Calculated properties

Ta2PtAl intermetallic in #71 / DFT (r2SCAN) (remark: metallic, and in good metals electrons carry most of the heat) / K/μ: 2.37 / longitudinal speed of sound: 4.61 km s⁻¹ / shear-wave speed cs: 2.39 km s⁻¹ / average sound velocity: 2.68 km s⁻¹ / characteristic Debye temperature Θ: 316 K / theoretical minimum κL: 0.82 W m-1 K-1
Ba3ZnON2 in #123, C_N defect, at the defect's most favorable μ limit / r2SCAN with HSE06 band edges / formation energy (EF = Eg/2): 3.48 eV
Y10Ge3Te3 in P-62m / DFT (r2SCAN) (remark: metallic, and in good metals electrons carry most of the heat) / K/μ: 1.68 / longitudinal speed of sound: 4.60 km s⁻¹ / shear-wave speed cs: 2.65 km s⁻¹ / average sound velocity: 2.94 km s⁻¹ / characteristic Debye temperature Θ: 295 K / theoretical minimum κL: 0.63 W m-1 K-1
rubidium yttrium neptunium oxide Rb2Y2NpO6 in #12 / r2SCAN+U / formation enthalpy: -3.17 eV/atom
Ti4Au2Ga5 intermetallic in #10 / DFT (r2SCAN) / calculated VBM–CBM gap: 0.00 eV
Cu2ZnSiTe3S in Cm / hybrid DFT (HSE06) / calculated VBM–CBM gap: 1.11 eV
SrPd4Ge12 in Im-3 / DFT (r2SCAN) / Vzz at the Sr nucleus: 0.00 ×10²¹ V/m² / Vzz at the Pd nucleus: 0.73 ×10²¹ V/m² / asymmetry parameter of the electric field gradient at Pd: 0.00 / magnitude of e²qQ/h at the Pd site: 11.7 MHz / maximum palladium nuclear quadrupole resonance (NQR) frequency: 3.51 MHz / Vzz at the Ge nucleus: 5.10 ×10²¹ V/m²
Cu2MgSiS4 in #31 / the study of doping limits (r2SCAN, against HSE06's band edges) / VBM-referenced Fermi energy at the hole-doping limit: 0.21 eV / depth of the n-type pinning level below the bottom of the conduction band: 1.93 eV
monolayer MoSi2N4 on NbSe2 / r2SCAN+rVV10 / unrelaxed work of separation W_sep: 0.305 J m-2 / monolayer–substrate separation: 3.36 angstrom / contact work function: 5.79 eV / vacuum level with the sheet relative to that without it: -0.378 eV
barium magnesium sulfide BaMg2S3 in #71, neutral V_Mg defect, periodic cell with 30 atoms / vdW-DF2 (remark: doubtful: the moment doesn't fit the electron count, so bands are partly filled on this k-mesh) / net μ_spin per cell: 1.636 Bohr magnetons / maximum site-projected spin moment: 0.207 Bohr magnetons
GaBP2 in #160, (10-10) plane strained biaxially by +1% / DFT (LDA) / volume: 15.6 Å³/atom
Mo3Pb on amorphous ZrO2 / r2SCAN with HSE06 band edges (remark: a learned potential made the glass; doubtful) / Schottky barrier to the valence band: 3.687 eV
potassium tetrachloroferrate(III) (KFeCl4) in #52 / r2SCAN+U+rVV10 / Curie–Weiss temperature: -19 K
zinc-blende CdS in F-43m, N on S's site / hybrid DFT (HSE06) / zero-phonon line for electron capture in charge state 0: 1.46 eV / structural relaxation energy after a defect of charge 0 captures an electron: 0.59 eV / ⟨ħω⟩ (e⁻ capture, initial q = 0): 26 meV / S (Huang–Rhys, lower bound) for e⁻ capture at q = 0: 22.8 / classical barrier height Eb for radiationless electron capture at defect charge 0: 0.32 eV / PL peak position for radiative electron capture by the 0 charge state: 0.87 eV
Bi3InS6 in R3m, start: r²SCAN / GW (G₀W₀@r2SCAN) / calculated VBM–CBM gap: 1.53 eV
1L-PdSe2 contacted by zirconium silicon selenide / r2SCAN+rVV10 / unrelaxed work of separation W_sep: 0.279 J m-2 / monolayer–substrate separation: 3.162 angstrom / contact work function: 4.906 eV / vacuum level with the sheet relative to that without it: 0.072 eV